Formula & Space group & Functional & Remark & Result \\
\hline
Rh4Ti3As4 & Pm & r²SCAN & - & magnetic moment 0.00 μB per formula unit \\
AlGaZnO4 & Imma & r²SCAN & - & total magnetic moment 0.00 μB/formula unit \\
Ge3AsTe3 & R3m & rev-vdW-DF2 & - & total magnetic moment per formula unit 0.00 μB \\
V3Mg2O8 & C2/m & vdW-DF2 & other calculations of this phase find no net moment & total magnetic moment per formula unit 1.00 μB \\